Q: What does PET-OMat-S (machine-learned potential) give for Y5CoPd4 (space group P4/mmm) (remark: without LO-TO splitting)?
A: The maximum zone-center phonon frequency (no LO-TO splitting) is 187 cm-1.

Q: What does r²SCAN+rVV10 give for amorphous Nb62Bi38 oxide (remark: a learned potential made the glass)?
A: The harmonic lattice specific heat CV at 500 K is 0.409 kJ/(kg K) and the harmonic lattice specific heat CV at 600 K is 0.421 kJ/(kg K).